Calculated properties

- FeGeF4 [Pmn2_1, no. 31]: r2SCAN+U electron density-of-states effective mass 1.2 m₀, effective DOS Nc (T = 300 K) 3.2e+19 cm^-3, gap to the next-higher conduction band in the same spin channel 0.26 eV, hole effective mass mp* 32 m₀, hole DOS effective mass 16 m₀, valence-band effective DOS at 300 K 1.5e+21 cm^-3
- Y3Fe4GaO12 [I-42d]: r2SCAN+U electron density-of-states effective mass 1.1 m₀, effective DOS Nc (T = 300 K) 2.7e+19 cm^-3, gap to the next-higher conduction band in the same spin channel 0.29 eV, energy offset to the CBM of the other spin channel 0.25 eV, hole effective mass mp* 4.1 m₀, hole DOS effective mass 3.4 m₀
- C7H6HgI2N2 [P2_1/c, no. 14]: r2SCAN+rVV10 electron density-of-states effective mass 1.3 m₀, effective DOS Nc (T = 300 K) 3.6e+19 cm^-3, splitting between the lowest and second-lowest conduction bands 0.00 eV, hole effective mass mp* 2.7 m₀, hole DOS effective mass 4.1 m₀, valence-band effective DOS at 300 K 2.1e+20 cm^-3
- Ba2LaMoO6 [C2/m, no. 12]: r2SCAN+U electron density-of-states effective mass 2.1 m₀, effective DOS Nc (T = 300 K) 7.4e+19 cm^-3, gap to the next-higher conduction band in the same spin channel 0.20 eV, hole effective mass mp* 6.9 m₀, hole DOS effective mass 13 m₀, valence-band effective DOS at 300 K 1.2e+21 cm^-3
- Ca5Al2P6 [Pbam, no. 55]: DFT (r2SCAN) electron density-of-states effective mass 0.81 m₀, effective DOS Nc (T = 300 K) 1.8e+19 cm^-3, splitting between the lowest and second-lowest conduction bands 0.00 eV, hole effective mass mp* 0.65 m₀, hole DOS effective mass 2.8 m₀, valence-band effective DOS at 300 K 1.2e+20 cm^-3
- LaAgSn2Te4 [P2/m, no. 10]: r2SCAN+rVV10 electron density-of-states effective mass 0.31 m₀, effective DOS Nc (T = 300 K) 4.4e+18 cm^-3, splitting between the lowest and second-lowest conduction bands 0.86 eV, hole effective mass mp* 0.33 m₀, hole DOS effective mass 1.4 m₀, valence-band effective DOS at 300 K 3.9e+19 cm^-3
- SrV2O5 [Pmmn, no. 59]: r2SCAN+U electron density-of-states effective mass 9.3 m₀, effective DOS Nc (T = 300 K) 7.1e+20 cm^-3, gap to the next-higher conduction band in the same spin channel 0.00 eV, hole effective mass mp* 7.6 m₀, hole DOS effective mass 16 m₀, valence-band effective DOS at 300 K 1.6e+21 cm^-3
- C8H24FeN2Se10Sn4 [I-4, no. 82]: r2SCAN+rVV10 electron density-of-states effective mass 0.53 m₀, effective DOS Nc (T = 300 K) 9.7e+18 cm^-3, gap to the next-higher conduction band in the same spin channel 0.24 eV, energy offset to the CBM of the other spin channel 0.02 eV, hole effective mass mp* 2.7 m₀, hole DOS effective mass 2.9 m₀
- TlIn4Cl5 [I4/m]: r2SCAN+rVV10 electron density-of-states effective mass 0.81 m₀, effective DOS Nc (T = 300 K) 1.8e+19 cm^-3, splitting between the lowest and second-lowest conduction bands 0.81 eV, hole effective mass mp* 0.39 m₀, hole DOS effective mass 0.97 m₀, valence-band effective DOS at 300 K 2.4e+19 cm^-3
- NiSi64 [R-3m, no. 166]: DFT (r2SCAN) electron density-of-states effective mass 1.4 m₀, effective DOS Nc (T = 300 K) 4.1e+19 cm^-3, splitting between the lowest and second-lowest conduction bands 0.05 eV, hole effective mass mp* 0.33 m₀, hole DOS effective mass 1.0 m₀, valence-band effective DOS at 300 K 2.6e+19 cm^-3
- ordered In0.5Al0.5S [C2/c, no. 15]: r2SCAN+rVV10 electron density-of-states effective mass 0.27 m₀, effective DOS Nc (T = 300 K) 3.6e+18 cm^-3, splitting between the lowest and second-lowest conduction bands 2.65 eV, hole effective mass mp* 0.42 m₀, hole DOS effective mass 1.4 m₀, valence-band effective DOS at 300 K 4.4e+19 cm^-3
- FrFe(CO3)2 [R-3]: r2SCAN+U electron density-of-states effective mass 13 m₀, effective DOS Nc (T = 300 K) 1.1e+21 cm^-3, gap to the next-higher conduction band in the same spin channel 0.04 eV, hole effective mass mp* 5.3 m₀, hole DOS effective mass 7.1 m₀, valence-band effective DOS at 300 K 4.7e+20 cm^-3
- PbAmF7 [P2_1, no. 4]: DFT (r2SCAN) electron density-of-states effective mass 0.87 m₀, effective DOS Nc (T = 300 K) 2e+19 cm^-3, gap to the next-higher conduction band in the same spin channel 0.09 eV, hole effective mass mp* 35 m₀, hole DOS effective mass 15 m₀, valence-band effective DOS at 300 K 1.4e+21 cm^-3
- Na3Tm2ScO6 [C2/m, no. 12]: DFT (r2SCAN) electron density-of-states effective mass 1.9 m₀, effective DOS Nc (T = 300 K) 6.4e+19 cm^-3, splitting between the lowest and second-lowest conduction bands 0.48 eV, hole effective mass mp* 2.5 m₀, hole DOS effective mass 5.8 m₀, valence-band effective DOS at 300 K 3.5e+20 cm^-3
- Rb3As5O9 [P31m]: DFT (r2SCAN) electron density-of-states effective mass 0.72 m₀, effective DOS Nc (T = 300 K) 1.5e+19 cm^-3, splitting between the lowest and second-lowest conduction bands 0.88 eV, hole effective mass mp* 5.4 m₀, hole DOS effective mass 9.1 m₀, valence-band effective DOS at 300 K 6.9e+20 cm^-3
- RbPdPaS3 [Cmcm, no. 63]: r2SCAN+rVV10 electron density-of-states effective mass 17 m₀, effective DOS Nc (T = 300 K) 1.7e+21 cm^-3, splitting between the lowest and second-lowest conduction bands 0.00 eV, hole effective mass mp* 1.7 m₀, hole DOS effective mass 2.9 m₀, valence-band effective DOS at 300 K 1.3e+20 cm^-3
- Mg7NiO8 [P4/mmm, no. 123]: r2SCAN+U electron density-of-states effective mass 4.8 m₀, effective DOS Nc (T = 300 K) 2.6e+20 cm^-3, gap to the next-higher conduction band in the same spin channel 0.28 eV, hole effective mass mp* 2.6 m₀, hole DOS effective mass 7.8 m₀, valence-band effective DOS at 300 K 5.5e+20 cm^-3
- C4H4N2O10V4Zn [Cmcm, no. 63]: r2SCAN+rVV10 electron density-of-states effective mass 4.9 m₀, effective DOS Nc (T = 300 K) 2.7e+20 cm^-3, gap to the next-higher conduction band in the same spin channel 0.00 eV, energy offset to the CBM of the other spin channel 0.20 eV, hole effective mass mp* 4.4 m₀, hole DOS effective mass 6.0 m₀
- CsAmCl3 [P4/mbm, no. 127]: r2SCAN+rVV10 electron density-of-states effective mass 0.25 m₀, effective DOS Nc (T = 300 K) 3.1e+18 cm^-3, gap to the next-higher conduction band in the same spin channel 0.03 eV, energy offset to the CBM of the other spin channel 0.28 eV, hole effective mass mp* 3.1 m₀, hole DOS effective mass 3.8 m₀
- RbCo(SO4)2 [P-1, no. 2]: r2SCAN+U electron density-of-states effective mass 19 m₀, effective DOS Nc (T = 300 K) 2.1e+21 cm^-3, gap to the next-higher conduction band in the same spin channel 0.17 eV, hole effective mass mp* 7.7 m₀, hole DOS effective mass 11 m₀, valence-band effective DOS at 300 K 8.7e+20 cm^-3
- CaGdO(BO3) [Pnma, no. 62]: DFT (r2SCAN) electron density-of-states effective mass 0.66 m₀, effective DOS Nc (T = 300 K) 1.3e+19 cm^-3, gap to the next-higher conduction band in the same spin channel 0.28 eV, hole effective mass mp* 3.7 m₀, hole DOS effective mass 4.3 m₀, valence-band effective DOS at 300 K 2.2e+20 cm^-3
- AgGaI3Br [P1]: r2SCAN+rVV10 electron density-of-states effective mass 1.3 m₀, effective DOS Nc (T = 300 K) 3.6e+19 cm^-3, splitting between the lowest and second-lowest conduction bands 1.33 eV, hole effective mass mp* 1.6 m₀, hole DOS effective mass 2.4 m₀, valence-band effective DOS at 300 K 9.1e+19 cm^-3
- BiCrTeO6 [P-31c]: r2SCAN+U electron density-of-states effective mass 1.7 m₀, effective DOS Nc (T = 300 K) 5.7e+19 cm^-3, gap to the next-higher conduction band in the same spin channel 0.00 eV, hole effective mass mp* 4.5 m₀, hole DOS effective mass 5.1 m₀, valence-band effective DOS at 300 K 2.9e+20 cm^-3
- Rb4U3O8(AsO4)2 [P2_1/m, no. 11]: DFT (r2SCAN) electron density-of-states effective mass 22 m₀, effective DOS Nc (T = 300 K) 2.7e+21 cm^-3, splitting between the lowest and second-lowest conduction bands 0.00 eV, hole effective mass mp* 11 m₀, hole DOS effective mass 12 m₀, valence-band effective DOS at 300 K 1.1e+21 cm^-3